MACE-MPA-0 (machine-learned potential) run on L12 TiPt₃ finished: unit cell volume (Z = 1) = 61.31 Å³
rMS-RPBEl run on trigonal AlAg₂InO₄ (space group P3̄m1, no. 164) finished: unit cell volume = 105.5 Å³, number of formula units Z = 1, volume per atom = 13.19 Å³
DFT (r2SCAN) run on cubic SrTl₃ (space group Pm3̄m, no. 221) finished: unit cell volume (4 atoms) = 121.1 Å³, volume per atom = 30.27 Å³
DFT (PBE) run on tetragonal CuSn₄ (space group I4/mmm, no. 139) finished: unit cell volume (Z = 2) = 245.1 Å³